Simulation summary

crystal, space group, system, functional, remark, result
Sr3NiZn2Sb4, Cm, -, DFT (r2SCAN), -, magnetic moment 0.0 μB per atom
ordered Sr₀.₅Ca₀.₅MgZnGe₂, C222, -, vdW-DF-C09, -, density of states within about 0.4 eV of the Fermi level 0.323 states/eV per atom
BiRh2Te3, P-3m1, -, r2SCAN+rVV10, -, interband ε2 (0.5 eV) 169; interband ε2 (0.75 eV) 103; interband ε2 (1 eV) 49; interband ε2 (1.25 eV) 31; interband ε2 (1.5 eV) 21; interband ε2 (2 eV) 20
monolayer SnO on Ti(10-10), -, -, r2SCAN+rVV10 with HSE06 band edges, "the sheet didn't stay whole; this method failed a lab check: a barrier's change between two contacts, against spectra", electron barrier 2.02 eV; hole barrier 1.97 eV
MnCaCsBr₅, C2/c, -, r2SCAN+U+rVV10, -, energy above hull 67 meV/atom; density 3.56 g/cm³
AgRh₂Sr₅, I4/mcm, -, DFT (r2SCAN), -, colour CIELAB (L*) 77; colour CIELAB (a*) -1; colour CIELAB (b*) 2; colour CIELAB (C*) 3
AgHf, P4/nmm, -, hybrid DFT (HSE06), doubtful: it includes the strain energy of another functional's geometry, formation energy -0.1 eV per atom
Sn₃Se₄, C2/m, -, r2SCAN+rVV10, "metallic, and in good metals electrons carry most of the heat", bulk over shear modulus 3.39; longitudinal sound speed 3.34 km/s; transverse sound speed 1.54 km/s; mean sound speed 1.73 km/s; Debye temperature 171 K; minimum lattice thermal conductivity 0.39 W/(m K)
Tm₂SrO₄, Pnma, -, DFT (r2SCAN), 4f levels left out, energy above hull 0.0 meV/atom; density 8.31 g/cm³
M'-lutetium tantalate, P2/c, -, DFT (r2SCAN), -, elastic constant (C46) -9.3 GPa
Al₃CuNi₂, P3̄m1, -, DFT (PBEsol), -, density of states within about 0.2 eV of the Fermi level 0.257 states/eV per atom; shear modulus (Hill average) 75.23 GPa; Young's modulus (Hill average) 195.3 GPa; elastic constant C11 294.4 GPa; elastic constant C12 114.1 GPa; elastic constant C13 77.94 GPa
Bi₁.₂₅Cr₀.₇₅S₃, P1, substitutionally disordered alloy, r2SCAN+rVV10, "The cell didn't keep the structure that is given, since its atoms moved up to 1.3 Å from their sites, so its values are those of a distorted form", formation energy -0.6 eV per atom